{"formula": "Lu₂Cu₆In₃GaO₁₂", "sg": "P3̄1m, #162", "xc": "r²SCAN+U", "volume of the unit cell (24 atoms) [Å³]": 323.5}
{"formula": "Li2BaRh4Ge2", "sg": "P4/mmm", "xc": "r2SCAN", "volume of the unit cell (9 atoms) [Å³]": 153.5}
{"formula": "CaTl₂SiSe₄", "sg": "I4̄2m, #121", "xc": "HSE06", "unit cell volume [Å³]": 458.9, "number of formula units Z": 2, "volume per atom [Å³]": 28.68}
{"formula": "AgIr(SO₄)₂", "sg": "C2/m, #12", "xc": "r2SCAN", "cell volume [Å³]": 301.4, "number of formula units Z": 2}
{"formula": "LiMgCu₁₂Al₂", "sg": "Imm2, #44", "xc": "PET-OMAD-S (machine-learned potential)", "unit-cell volume [Å³]": 384.8, "number of formula units Z": 2}
{"formula": "LiCdNp₂O₈", "sg": "Cmm2, #35", "xc": "r²SCAN+U", "unit cell volume (Z = 2) [Å³]": 319.2, "volume per atom [Å³]": 13.30}
{"formula": "A15 V₃Ir", "xc": "r2SCAN", "cell volume [Å³]": 107.6, "number of atoms in the cell": 8, "volume per atom [Å³]": 13.45}
{"formula": "MgCo₄Ga₃", "sg": "R3̄m, #166", "xc": "PBEsol", "unit-cell volume (hexagonal axes, Z = 3) [Å³]": 285.0}
{"formula": "La₃₅ScMo₆O₇₂", "sg": "P1, #1", "xc": "r2SCAN", "unit-cell volume [Å³]": 1814, "number of atoms in the cell": 114}
{"formula": "EuGa₂Se₄", "sg": "Fddd, #70", "xc": "PBE0", "volume of the unit cell (224 atoms) [Å³]": 6030, "volume per atom [Å³]": 26.92}
{"formula": "LuMg₂", "sg": "Fd3̄m, #227", "xc": "PBEsol", "volume of the unit cell (Z = 8) [Å³]": 582.0}
{"formula": "LaLuAl₂O₆", "sg": "I4̄2m, #121", "xc": "PBEsol", "unit cell volume [Å³]": 205.2, "number of atoms in the cell": 20}
{"formula": "Sr₂MgBN₃", "sg": "P4/mmm, #123", "xc": "r2SCAN", "unit cell volume [Å³]": 111.3, "number of formula units Z": 1}
{"formula": "Y₄CoSi₂", "sg": "C2, #5", "xc": "r2SCAN", "cell volume [Å³]": 677.0, "number of atoms in the cell": 28}
{"formula": "SrTiF6", "sg": "R-3m", "xc": "r2SCAN", "unit cell volume (hexagonal axes) [Å³]": 310.1, "number of atoms in the cell": 24, "volume per atom [Å³]": 12.92}
{"formula": "UAl3", "sg": "Pm-3m", "xc": "r2SCAN", "conventional cell volume [Å³]": 78.84, "number of atoms in the cell": 4, "volume per atom [Å³]": 19.71}
{"formula": "Na₂LaHoTe₄", "sg": "P2/m, #10", "xc": "r²SCAN+rVV10", "unit cell volume [Å³]": 259.4, "number of atoms in the cell": 8}
{"formula": "Ba₂Mn₄Pb₃Ge", "sg": "Amm2, #38", "xc": "MACE-MPA-0 (machine-learned potential)", "remark": "not the ground state", "volume of the conventional unit cell (20 atoms) [Å³]": 527.1}
{"formula": "Pb₃SiC₆", "sg": "R3m, #160", "xc": "BEEF-vdW", "volume of the unit cell (hexagonal axes) [Å³]": 465.9, "number of formula units Z": 3, "volume per atom [Å³]": 15.53}
{"formula": "FeCoPtNi", "sg": "Pmmm", "xc": "PBEsol", "unit cell volume [Å³]": 47.97, "number of atoms in the cell": 4}
{"formula": "Al₅AsTeSe₃", "sg": "Imm2, #44", "xc": "r2SCAN", "unit cell volume [Å³]": 417.4, "number of formula units Z": 2, "volume per atom [Å³]": 20.87}
{"formula": "WAsBr", "sg": "P3̄m1, #164", "xc": "optB86b-vdW", "volume of the conventional unit cell [Å³]": 121.5, "number of atoms in the cell": 6, "volume per atom [Å³]": 20.24}
{"formula": "Ga₄PAs₂Sb", "sg": "Cm, #8", "xc": "PBEsol", "unit cell volume [Å³]": 374.2, "number of formula units Z": 2, "volume per atom [Å³]": 23.39}
{"formula": "TaS", "sg": "P6₃/mmc, #194", "xc": "PBEsol", "unit cell volume (4 atoms) [Å³]": 59.79, "volume per atom [Å³]": 14.95}